{"compound": "BeCd2Hg2S5", "space_group": "P1", "method": "r2SCAN", "volume of the conventional unit cell [Å³]": 229.2, "number of atoms in the cell": 10}
{"compound": "wurtzite beryllium telluride", "space_group": "P63mc", "method": "vdW-DF3-opt1", "unit cell volume [Å³]": 89.22, "number of atoms in the cell": 4}
{"compound": "Na2BaUOS4", "space_group": "P4/mmm", "method": "r2SCAN", "unit cell volume [Å³]": 212.3, "number of atoms in the cell": 9}
{"compound": "ZrH2S", "space_group": "R3m", "method": "r2SCAN", "volume of the unit cell (hexagonal axes, 12 atoms) [Å³]": 136.1}
{"compound": "Rb4ZnCdPbSn", "space_group": "Cm", "method": "PBEsol", "unit cell volume (Z = 2) [Å³]": 632.7, "volume per atom [Å³]": 39.54}
{"compound": "TaSnSi2CGe3", "space_group": "Cm", "method": "PET-MAD-S 1.6 (machine-learned potential)", "unit-cell volume (Z = 2) [Å³]": 333.9}
{"compound": "SrCaGe", "space_group": "F-43m", "method": "PET-OMat-S (machine-learned potential)", "cell volume (Z = 4) [Å³]": 414.5}
{"compound": "GaInB2N4", "space_group": "Cm", "method": "PBEsol", "cell volume (16 atoms) [Å³]": 148.7}
{"compound": "ScInS3", "space_group": "Cmc21", "method": "r2SCAN", "unit cell volume (20 atoms) [Å³]": 481.8}
{"compound": "KV2O4(IO3)3", "space_group": "Ima2", "method": "LDA", "volume of the unit cell (76 atoms) [Å³]": 1034}
{"compound": "HfTiO4", "space_group": "I41/amd", "method": "r2SCAN", "conventional cell volume (24 atoms) [Å³]": 291.4, "volume per atom [Å³]": 12.14}
{"compound": "YNiSn", "space_group": "Pnma", "method": "r2SCAN", "cell volume V [Å³]": 243.0, "number of formula units Z": 4, "volume per atom [Å³]": 20.25}
{"compound": "SnC4Si", "space_group": "P3m1", "method": "MACE-MPA-0 (machine-learned potential)", "unit cell volume [Å³]": 123.9, "number of formula units Z": 2, "volume per atom [Å³]": 10.33}
{"compound": "Sr3ZnAl3", "space_group": "C2/m", "method": "r2SCAN", "cell volume V (28 atoms) [Å³]": 819.8}
{"compound": "LaBiO2Se", "space_group": "P21/m", "method": "HSE06", "unit cell volume [Å³]": 210.6, "number of formula units Z": 2}
{"compound": "Ag5F4Br", "space_group": "I4/m", "method": "PET-MAD-S 1.6 (machine-learned potential)", "unit-cell volume [Å³]": 328.0, "number of atoms in the cell": 20}
{"compound": "MoCr3", "space_group": "Cmcm", "method": "r2SCAN", "volume of the unit cell (16 atoms) [Å³]": 215.8, "volume per atom [Å³]": 13.49}
{"compound": "Fe7Ni2", "space_group": "P-31m", "method": "MEAM (force field)", "unit-cell volume [Å³]": 105.0, "number of formula units Z": 1, "volume per atom [Å³]": 11.67}
{"compound": "MnFe5Ga4", "space_group": "P4/mmm", "method": "PBEsol", "volume of the unit cell (Z = 1) [Å³]": 114.1}
{"compound": "MgZnSn2O6", "space_group": "R3", "method": "PBE+D3", "volume of the conventional unit cell (hexagonal axes) [Å³]": 355.2, "number of formula units Z": 3, "volume per atom [Å³]": 11.84}
{"compound": "InSe2", "space_group": "P-3m1", "method": "PBEsol", "volume of the unit cell [Å³]": 69.87, "number of atoms in the cell": 3}
{"compound": "L21 Ni2MnSn", "method": "PBEsol", "unit cell volume (Z = 4) [Å³]": 212.0}
{"compound": "trisodium niobate", "space_group": "C2/m", "method": "r2SCAN", "unit cell volume (Z = 8) [Å³]": 774.4, "volume per atom [Å³]": 12.10}
{"compound": "RbY2SbS5", "space_group": "Fmmm", "method": "r2SCAN+rVV10", "cell volume [Å³]": 1947, "number of formula units Z": 8, "volume per atom [Å³]": 27.04}
{"compound": "Cs3KAuCl3", "space_group": "P4/mmm", "method": "PBEsol", "cell volume V (Z = 1) [Å³]": 320.2}
{"compound": "tellurium pentoxide", "space_group": "P21", "method": "PBE", "conventional cell volume [Å³]": 212.2, "number of atoms in the cell": 14}
{"compound": "indium(II) sulfide", "space_group": "I4/mmm", "method": "r2SCAN+rVV10", "cell volume V [Å³]": 176.2, "number of formula units Z": 4}
{"compound": "Ga4SbAsBi2", "space_group": "I-4", "method": "PBE0", "volume of the unit cell [Å³]": 458.4, "number of formula units Z": 2, "volume per atom [Å³]": 28.65}
{"compound": "Na3Zn", "space_group": "Fm-3m", "method": "PET-OMAD-S (machine-learned potential)", "unit cell volume [Å³]": 430.2, "number of formula units Z": 4, "volume per atom [Å³]": 26.89}
{"compound": "CaAuZn", "space_group": "Pnma", "method": "SevenNet-l3i5 (machine-learned potential)", "unit-cell volume (Z = 4) [Å³]": 262.2, "volume per atom [Å³]": 21.85}
{"compound": "RbNaMgBr2Cl2", "space_group": "P21/c", "method": "r2SCAN", "unit cell volume (Z = 4) [Å³]": 770.8, "volume per atom [Å³]": 27.53}
{"compound": "TcSi23O48", "space_group": "P1", "method": "r2SCAN", "unit cell volume [Å³]": 1691, "number of atoms in the cell": 72}